formula; symmetry; functional; total spin moment M_spin with spin–orbit coupling (SOC) [μB per formula unit]
TaCrZn; R-3m; r2SCAN meta-GGA; 0.43